Computed values

formula; symmetry; system; functional; κ_L ∥ a (within one 100 nm grain) [W m⁻¹ K⁻¹]; lattice thermal conductivity along the b axis within a single 100 nm grain [W m⁻¹ K⁻¹]; single-grain lattice thermal conductivity κ_l (c axis, 100 nm grain) [W m⁻¹ K⁻¹]
Ba2CaIn2P4; C2/m; at 600 K; r²SCAN+rVV10; 0.78; 1.4; 0.68
HfMoO4; C2/m; evaluated at temperature T = 300 K; r²SCAN+U; 9.3; 12; 21
BaS5Sn2; Pccn; evaluated at temperature T = 300 K; r²SCAN+rVV10; 2.0; 1.1; 0.62
BaSn3S6; P21/m; at 300 K; r²SCAN+rVV10; 0.67; 1.4; 0.79
GaGeSe; R-3m; evaluated at temperature T = 300 K; r²SCAN+rVV10; 10; 10; 0.74
AsCuMg; P4/nmm; evaluated at temperature T = 300 K; r2SCAN; 1.4; 1.4; 1.1
NiSeO3; Pnma; at 600 K; r²SCAN+U; 2.8; 3.3; 3.1
CrF6Nb; P-1; evaluated at temperature T = 300 K; r²SCAN+U; 2.5; 1.9; 3.4
Ca2CuO2Cl2 (CCOC); I4/mmm; evaluated at temperature T = 300 K; r2SCAN; 3.0; 3.0; 0.93
Co3F4O2; P2_1/c; evaluated at temperature T = 300 K; r²SCAN+U; 4.8; 5.0; 6.7
BaP2; P2_1/c; evaluated at temperature T = 300 K; r²SCAN+rVV10; 0.72; 0.66; 0.71
N8O6P6Sr3; P-3; evaluated at temperature T = 300 K; r2SCAN; 3.1; 3.1; 1.5
AgBi2O4; P4/ncc; evaluated at temperature T = 600 K; r2SCAN; 1.5; 1.5; 2.0
AuRb3Si4; Pmmn; evaluated at temperature T = 300 K; r2SCAN; 0.46; 0.33; 0.71
La3S6Sc; Pnnm; evaluated at temperature T = 300 K; r2SCAN; 1.0; 1.0; 2.6
LiPSe4Zn; I-4; evaluated at temperature T = 600 K; r²SCAN+rVV10; 0.92; 0.92; 1.1